hexagonal Fe3Al in P63/mmc
functional: r2SCAN
on-site magnetic moment m_Fe: 2.60 μB
on-site magnetic moment m_Al: -0.16 μB
experiment: Fe3Al (phase not stated): ordered moment 1.46 μB (for Fe, Fe_A site, simple-cubic sublattice, neutron diffraction)

L10 PdPt
functional: r2SCAN
on-site magnetic moment m_Pd: 0.27 μB
on-site magnetic moment m_Pt: 0.28 μB

cubic HfNbMnCo in F-43m
functional: r2SCAN
on-site magnetic moment m_Hf: -0.07 μB
on-site magnetic moment m_Mn: 0.06 μB
on-site magnetic moment m_Co: 1.43 μB

monoclinic CdInVCl6 in C2
functional: r2SCAN+U+rVV10
on-site magnetic moment m_V: 1.78 μB

Cs2NaHgF6 in Fm-3m
functional: r2SCAN
on-site magnetic moment m_Hg: 0.29 μB
on-site magnetic moment m_F: 0.12 μB

triclinic C11H9CuN2O6P in P-1
functional: r2SCAN+rVV10
on-site magnetic moment m_Cu: 0.68 μB

tetragonal Sc3Fe2Zn in P4/mmm
functional: r2SCAN
on-site magnetic moment m_Fe: 2.58 μB
on-site magnetic moment m_Zn: -0.05 μB

rhombohedral TlMn3(CO3)4 in R32
functional: r2SCAN+U
on-site magnetic moment m_Tl: -0.20 μB
on-site magnetic moment m_Mn: 4.20 μB

rhombohedral TiV3Se8 in R-3m
functional: r2SCAN+rVV10
on-site magnetic moment m_Ti: 0.17 μB
on-site magnetic moment m_V: 1.27 μB

RbSrCrF6 in Imma
functional: r2SCAN+U
on-site magnetic moment m_Cr: 2.39 μB

K3RuCl6 in P21/c
functional: r2SCAN+rVV10
on-site magnetic moment m_Ru: 0.75 μB

tetragonal Fe7Al in I4/mmm
functional: r2SCAN
on-site magnetic moment m_Al: -0.15 μB